When orthorhombic WHfO4 [#47] is calculated with PET-OMAD-S (machine-learned potential), the unit cell volume (12 atoms) is 141.5 Å³ and the volume per atom is 11.79 Å³. When cubic MoW2Nb [#225] is calculated with PBEsol, the unit cell volume (Z = 4) is 255.4 Å³. When orthorhombic Se [#55] is calculated with PBE+D3, the unit cell volume (4 atoms) is 91.35 Å³. We ran PBE on trigonal CuAgCo [#156] and found that its unit cell volume is 41.38 Å³, its number of formula units Z is 1 and its volume per atom is 13.79 Å³. We ran r2SCAN+rVV10 on monoclinic La2GeTe4 [#12] and found that its unit cell volume (14 atoms) is 503.7 Å³. When rhombohedral HfTe2 [#166] is calculated with SCAN+rVV10, the unit cell volume (hexagonal axes) is 558.4 Å³ and the number of formula units Z is 6. When hexagonal CuInCa2P2 [#187] is calculated with LDA, the unit cell volume (Z = 1) is 120.8 Å³. We ran PBEsol on tetragonal AgMgBa6 [#139] and found that its unit cell volume is 749.7 Å³ and its number of atoms in the cell is 16.